We ran PET-OMAD-S (machine-learned potential) on cubic AlYZn2 intermetallic (Fm-3m) and found that its unit cell volume is 284.1 Å³ and its number of formula units Z is 4.
We ran r2SCAN on Ti3P-type Nb3Si (P42/n) and found that its unit cell volume (32 atoms) is 544.3 Å³.
When YRu2Zn3 (P6/mmm) is calculated with r2SCAN+rVV10, the unit cell volume is 97.16 Å³, the number of atoms in the cell is 6 and the volume per atom is 16.19 Å³.
When MgVO2 (C2/m) is calculated with r2SCAN, the unit cell volume (Z = 2) is 76.49 Å³.
We ran r2SCAN on BaTlO6I (P312) and found that its unit cell volume (Z = 1) is 150.8 Å³ and its volume per atom is 16.76 Å³.
When rhombohedral RbIrF6 (rubidium hexafluoroiridate(V)) (R-3m) is calculated with r2SCAN, the unit cell volume (hexagonal axes, 24 atoms) is 392.2 Å³.
When S (P3121) is calculated with PBEsol, the unit cell volume (3 atoms) is 74.74 Å³.
We ran PBE on ilmenite-type lithium niobate and found that its unit cell volume (hexagonal axes) is 344.4 Å³, its number of formula units Z is 6 and its volume per atom is 11.48 Å³.
We ran r2SCAN+U on RbAgNiF6 (P312) and found that its unit cell volume (9 atoms) is 156.5 Å³.
When monoclinic ordered NiGe0.25Si0.75 (Pm) is calculated with GFN1-xTB (tight binding) (remark: doubtful: it relaxed to a cell whose proportions differ from the given one's by over 8%), the unit cell volume is 110.6 Å³, the number of atoms in the cell is 8 and the volume per atom is 13.83 Å³.
When Hg2CuSn (Fm-3m) is calculated with PBEsol, the unit cell volume (16 atoms) is 330.9 Å³.
When orthorhombic lanthanum aluminum germanide (La2Al3Ge4) (Cmce) is calculated with r2SCAN, the unit cell volume (Z = 4) is 749.9 Å³ and the volume per atom is 20.83 Å³.
We ran PET-OMat-S (machine-learned potential) on tetragonal CoPt3AgCd3 intermetallic (P4mm) and found that its unit cell volume is 136.5 Å³, its number of formula units Z is 1 and its volume per atom is 17.06 Å³.
We ran r2SCAN on orthorhombic copper cadmium tin telluride (Cu2CdSnTe4) (Ama2) and found that its unit cell volume is 967.6 Å³ and its number of atoms in the cell is 32.
We ran r2SCAN on orthorhombic Y4Pt3Zn intermetallic (Pmm2) and found that its unit cell volume (Z = 1) is 179.4 Å³.
When cubic AlB3Sb4 (P-43m) is calculated with MACE-MPA-0 (machine-learned potential), the unit cell volume is 167.5 Å³, the number of atoms in the cell is 8 and the volume per atom is 20.94 Å³.
When rhombohedral SrAu4CTe (R3m) is calculated with PBE, the unit cell volume (hexagonal axes) is 459.7 Å³ and the number of formula units Z is 3.
When monoclinic C2H5O3Re (P21/c) is calculated with PET-OMat-S+D3(BJ) (machine-learned potential), the unit cell volume is 482.4 Å³ and the number of formula units Z is 4.
When orthorhombic ordered AlP0.6As0.4 (Imm2) is calculated with PET-OMAD-S (machine-learned potential), the unit cell volume (20 atoms) is 427.6 Å³ and the volume per atom is 21.38 Å³.
We ran r2SCAN on monoclinic Al2GeSiO7 (Cm) and found that its unit cell volume is 229.4 Å³ and its number of atoms in the cell is 22.
We ran SevenNet-l3i5+D3(BJ) (machine-learned potential) on orthorhombic beryllium zinc sulfide (BeZnS2) (Pmn21) and found that its unit cell volume is 131.9 Å³ and its number of atoms in the cell is 8.
We ran PET-OMat-S (machine-learned potential) on tetragonal cobalt nickel silicide (CoNi2Si6) (I4/mmm) and found that its unit cell volume (18 atoms) is 234.8 Å³.
We ran PET-OMat-S (machine-learned potential) on orthorhombic RhAsO4 (Cmmm) and found that its unit cell volume is 124.4 Å³, its number of formula units Z is 2 and its volume per atom is 10.36 Å³.
We ran PBE0 on monoclinic Ca16BiSi7O31F (Cm) and found that its unit cell volume is 1578 Å³ and its number of formula units Z is 2.
When cubic scandium hydride (Sc2H3) (Pn-3m) is calculated with PBEsol, the unit cell volume is 104.7 Å³ and the number of atoms in the cell is 10.
We ran r2SCAN on tetragonal calcium rhodium phosphide (CaRh2P2) (I4/mmm) and found that its unit cell volume is 155.6 Å³, its number of formula units Z is 2 and its volume per atom is 15.56 Å³.
When cubic strontium manganese fluoride (SrMnF6) (Fm-3m) is calculated with r2SCAN+U, the unit cell volume is 597.8 Å³ and the number of atoms in the cell is 32.
When trigonal Ti2MoCu3 intermetallic (P3m1) is calculated with PET-OMat-S (machine-learned potential), the unit cell volume (6 atoms) is 86.07 Å³.
We ran r2SCAN on orthorhombic Sc6Co5Ir intermetallic (Cmmm) and found that its unit cell volume (24 atoms) is 377.3 Å³.
When tetragonal Zr2NiRuBi2 intermetallic (I-42d) is calculated with r2SCAN, the unit cell volume is 506.9 Å³ and the number of atoms in the cell is 24.
When orthorhombic calcium silver germanide (CaAgGe) (Pnma) is calculated with r2SCAN, the unit cell volume (36 atoms) is 771.5 Å³.
We ran CHGNet 0.3.0 (machine-learned potential) on cubic double perovskite cesium silver antimony iodide and found that its unit cell volume (Z = 4) is 1792 Å³.